IrAlMnO6 [P-31c], 600 K by r2SCAN+U (remark: metallic, and in good metals electrons carry most of the heat; the lattice part leaves out scattering by electrons, so may be too high) -> lattice thermal conductivity within one 100 nm grain (a) 4.1 W/(m K), lattice thermal conductivity within one 100 nm grain (b) 4.1 W/(m K), lattice thermal conductivity within one 100 nm grain (c) 3.2 W/(m K)
PbBrCl [Pnma] by HSE06 -> calculated band gap 4.35 eV
Al2Y3 [P4/mbm] by r²SCAN -> nearest neighbours (Al–Al) 2.66 Å, nearest neighbours (Y–Al) 3.14 Å
SnCd2Pb2Se5 [P-1], P-1 atomic arrangement with 60% mixed pairs by MACE-MPA-0 (machine-learned potential) -> volume 27.0 Å³ per atom
BaZr2F10 [C2/c], (010) surface, ending in 2 F over BaF2 by r²SCAN -> filled surface states above valence top 0.18 eV, tensile surface stress averaged over directions 0.3 N/m
CuRh [P4/nmm] by r²SCAN -> density of states within about 0.2 eV of the Fermi level 0.936 states/eV per atom, mean Fermi velocity 2.991 10⁵ m/s, shear modulus (Hill average) 87.57 GPa, Young's modulus (Hill average) 230.3 GPa, elastic constant C11 329.2 GPa, elastic constant C12 140.3 GPa
PdK4P2S8 [P-1], Te replacing S (site 1 of 4), 6.25% Te doping by r²SCAN -> calculated widest gap near the Fermi level 1.771 eV, calculated gap between filled and empty levels 1.771 eV
AlTiNi2 [Fm-3m] by r²SCAN -> mean phonon frequency (Ni) 141 cm-1, mean phonon frequency (Ti) 241 cm-1, mean phonon frequency (Al) 301 cm-1
PtRu3 [R-3m], (0001)-oriented surface by learned potential, on a structure that it relaxed and DFT didn't -> adsorption energy of H by a learned potential, on a structure that it relaxed and DFT didn't -0.17 eV
CoTl2Cl4 [P21/m] by HSE06 -> calculated band gap 4.05 eV
Ge3Si2C [I-4m2], biaxially strained by -0.5% in the (001) plane by LAK (remark: doubtful: so small a gap may close between the k-points) -> calculated band gap 0.09 eV
ordered CdTe0.2S0.8 [I-4m2] by GW (G₀W₀@r2SCAN) -> calculated least direct gap 1.72 eV, quasiparticle weight at valence top 0.77, quasiparticle weight at conduction bottom 0.80, calculated band gap with spin-orbit coupling 1.53 eV, calculated least direct gap with spin-orbit coupling 1.53 eV [expt.: CdTe0.2S0.8 (alloy, wurtzite, P63mc): optical gap = 2.0 eV (film, direct allowed transition, optical transmission)]